DFT results

crystal & space group & case & functional & remark & result & measured \\
\hline
Sr6TiO8 & Fm-3m & Al on Ti's site & r²SCAN with HSE06 band edges & further charges may be stable & (0/−1) charge transition level above the VBM 1.33 eV; (0/−1) charge transition level below the CBM 3.41 eV & - \\
zinc germanium phosphide & I$\bar{4}$2d, no. 122 & on the lattice of ZnGeAs2 & HSE06 & - & lowest optical phonon frequency at Γ (imaginary shown as negative) 100.8 cm-1 & - \\
CuCd$_{2}$(PO$_{4}$)$_{2}$ & P2$_{1}$/c, no. 14 & - & r²SCAN+U & - & G 41 GPa; modulus of elasticity in tension 110 GPa & - \\
Y$_{2}$CoZn & P4/mmm, no. 123 & - & r²SCAN with spin–orbit coupling & - & cobalt orbital moment m$_{orb}$ for S ∥ c 0.056 μ_B; Co orbital moment for magnetization along the a axis 0.057 μ_B & - \\
Y2CoPt3Si4 & P-4m2 & - & r2SCAN & - & bulk modulus K 159 GPa & - \\
Sr3TaAs3O & Pnma & at 600 K & r²SCAN+rVV10 & - & intragranular κ$_{lat}$ along the a axis (grain size 100 nm) 1.6 W m-1 K-1; intragrain lattice thermal conductivity along b for a grain size of 100 nm 1.6 W m-1 K-1; phonon thermal conductivity in the c direction inside one 100 nm grain 0.82 W m-1 K-1 & - \\
Ba$_{3}$Sc$_{2}$O$_{5}$Br$_{2}$ & I4/mmm, no. 139 & - & r²SCAN+rVV10 shifted to the HSE06 gap & - & long-wavelength index of refraction 1.97; high-frequency dielectric constant ε$_{∞}$ 3.86; index of refraction n for 589 nm light 2.00; optical birefringence (λ → ∞) 0.004; Δn at 589 nm 0.005; Abbe no. 38 & - \\
magnesium acetylide & P4$_{2}$/mnm, no. 136 & -0.5% biaxial strain in the (001) plane & LDA & - & calculated smallest valence-to-conduction band gap at the same k-point 2.626 eV & - \\
Ir6Zn5Ge & Cmmm & - & HSEsol & - & calculated band gap E$_{g}$ 0.00 eV & - \\
InSnCu$_{2}$ & P$\bar{3}$m1, no. 164 & P-3m1 order with 75% unlike pairs & LDA & - & calculated band gap E$_{g}$ 0.00 eV & - \\
TiS$_{2}$/WS$_{2}$ monolayer junction & - & - & r²SCAN+rVV10 & - & rigid work of separation 0.281 J/m^2; vertical distance between the monolayer and the surface 3.32 Å; contact work function 5.95 eV; vacuum-level shift ΔE$_{vac}$ upon sheet adsorption -0.219 eV & - \\
C$_{9}$H$_{12}$F$_{9}$OP & R3c, no. 161 & - & r²SCAN+rVV10 & - & energy above hull (E$_{hull}$) 212 meV/atom; energy of cohesion 4.41 eV/atom; density 1.82 g/cm3 & - \\
B2 InLa & - & - & LDA & - & volume per atom 29.0 Å3/atom & - \\
MgIrSi & Pnma, no. 62 & - & r2SCAN & - & ⟨V$_{Bader}$⟩(Mg) 5.6 Å^3; ⟨V$_{Bader}$⟩(Ir) 27.2 Å^3; ⟨V$_{Bader}$⟩(Si) 13.3 Å^3 & - \\
Fe2Co5Si & Pbam & - & r2SCAN & - & average partial charge on iron by Bader partitioning 0.37 e; average partial charge on cobalt by Bader partitioning -0.19 e; average partial charge on silicon by Bader partitioning 0.20 e & - \\
KCu$_{2}$CrCl$_{8}$ & P$\bar{1}$, no. 2 & - & r²SCAN+U+rVV10 & - & conduction-band effective mass 13.00 m₀ & - \\
Sb$_{2}$STe$_{2}$ & Pm, no. 6 & 2D sheet, 1 layer & r²SCAN+D3(BJ) & doubtful & valence band maximum below the vacuum level 5.47 eV & - \\
RbGe$_{3}$TaO$_{9}$ & P$\bar{6}$c2, no. 188 & - & r2SCAN & - & energy above hull (E$_{hull}$) 7 meV/atom; energy of cohesion 5.49 eV/atom; density 4.73 g/cm3; formation energy E$_{f}$ calculated with spin–orbit coupling (SOC) -2.212 eV/atom & - \\
CsAgUTe3 & Cmcm & - & r²SCAN+rVV10 & - & largest local spin moment inside an integration sphere 2.19 μ_B & - \\
ZrSiO$_{4}$(100)/WSe$_{2}$(0001) stack & - & - & r²SCAN+rVV10 with HSE06 band edges & - & VBM of the film relative to the substrate -3.92 eV; CBM of the film relative to the substrate 1.16 eV & - \\
Sr$_{3}$B$_{2}$S$_{6}$ & C2/c, no. 15 & - & r2SCAN & - & main component V$_{zz}$ of the EFG tensor at B 2.57 ×10²¹ V/m²; EFG asymmetry (B) 0.05; absolute value of eQV_zz/h at the boron nucleus 2.53 MHz; highest ν$_{NQR}$(B) 1.26 MHz & - \\
CdGeS & Imm2 & - & r²SCAN+rVV10 & - & magnetic moment per atom 0.00 μB per atom & - \\
Ni$_{2}$CuAl$_{5}$ & Pm, no. 6 & - & PBEsol & - & resistivity ρ at 300 K 13.2 uOhm cm & - \\
CsBeBr3 & Cmc21 & - & EV93 & - & hole eff. mass (directional harmonic avg.) 1.918 m₀ & - \\
K$_{4}$MgPu$_{3}$O$_{12}$ & Im$\bar{3}$m, no. 229 & - & r2SCAN & - & J$_{s}$ 0.24 T & - \\
SrPdSnSb & Cmcm, no. 63 & - & r²SCAN+rVV10 & - & density 6.92 g/cm3 & - \\
Sr6BiAlB6O18 & R-3, #148 & at 300 K & r2SCAN & - & intragranular κ$_{lat}$ along the a axis (grain size 100 nm) 1.3 W m-1 K-1; intragrain lattice thermal conductivity along b for a grain size of 100 nm 1.3 W m-1 K-1; phonon thermal conductivity in the c direction inside one 100 nm grain 1.5 W m-1 K-1 & - \\
Ac$_{2}$BiScS$_{6}$ & P2$_{1}$/c, no. 14 & - & r²SCAN+rVV10 & - & ⟨V$_{Bader}$⟩(Bi) 20.5 Å^3; ⟨V$_{Bader}$⟩(Sc) 10.1 Å^3; ⟨V$_{Bader}$⟩(Ac) 24.4 Å^3; ⟨V$_{Bader}$⟩(S) 29.2 Å^3 & - \\
InI2F & Immm & - & r²SCAN+rVV10 shifted to the HSE06 gap & - & index of refraction along a at a wavelength of 589 nm 2.38; refractive index along the b axis at 589 nm 1.90; refractive index along the c axis at 589 nm 2.38 & - \\
MgAl$_{2}$B$_{6}$ & P6/mmm, no. 191 & - & HSE06 & - & lowest optical phonon frequency at Γ (imaginary shown as negative) 249.8 cm-1 & - \\
NbTe4 & P4/ncc & - & r²SCAN+rVV10 & - & calculated band gap E$_{g}$ 0.00 eV & NbTe4 (P4/mcc): band gap = 0 eV (metallic, no gap) \\
barium stannate & R$\bar{3}$, no. 148 & - & r2SCAN & - & cell length a 5.690 Å; c-axis length 17.31 Å & - \\